Computed values

At the r2SCAN+rVV10 level, lanthanum palladium antimonide (La$_{4}$Pd$_{3}$Sb$_{8}$) (No. 115) shows a g(E$_{F}$) of 0.63 per eV per atom.
At the r2SCAN meta-GGA level, intermetallic YHfIr (No. 62) shows a g(E$_{F}$) of 0.79 per eV per atom.